First-principles data

r²SCAN gives Ni<sub>4</sub>Ca<sub>3</sub>B<sub>4</sub>N<sub>3</sub> (space group I4/mmm) a stiffness coefficient c<sub>11</sub> of 227 GPa, a stiffness coefficient c<sub>12</sub> of 129 GPa, a stiffness coefficient c<sub>13</sub> of 93.6 GPa, a stiffness coefficient c<sub>33</sub> of 283 GPa, a stiffness coefficient c<sub>44</sub> of 83.7 GPa and a stiffness coefficient c<sub>66</sub> of 131 GPa.

r²SCAN gives Ba5SrMg4 (space group P4/mmm) a stiffness coefficient c<sub>11</sub> of 23.2 GPa, a stiffness coefficient c<sub>12</sub> of 9.2 GPa, a stiffness coefficient c<sub>13</sub> of 10.5 GPa, a stiffness coefficient c<sub>33</sub> of 21.2 GPa, a stiffness coefficient c<sub>44</sub> of 13.7 GPa and a stiffness coefficient c<sub>66</sub> of 13.9 GPa.

r2SCAN+rVV10 gives Ba<sub>2</sub>SiP<sub>2</sub> (space group P2<sub>1</sub>/c) a stiffness coefficient c<sub>11</sub> of 85.2 GPa, a stiffness coefficient c<sub>12</sub> of 24.6 GPa, a stiffness coefficient c<sub>13</sub> of 17.7 GPa, a stiffness coefficient c<sub>22</sub> of 77.8 GPa, a stiffness coefficient c<sub>23</sub> of 23.9 GPa and a stiffness coefficient c<sub>33</sub> of 97.2 GPa.

r²SCAN gives zinc tungsten oxide (ZnWO<sub>4</sub>) (space group P2<sub>1</sub>/c) a stiffness coefficient c<sub>44</sub> of 150 GPa, a stiffness coefficient c<sub>55</sub> of 78.7 GPa, a stiffness coefficient c<sub>66</sub> of 125 GPa, a stiffness coefficient c<sub>15</sub> of 28.1 GPa, a stiffness coefficient c<sub>25</sub> of -19.9 GPa and a stiffness coefficient c<sub>35</sub> of -30.5 GPa.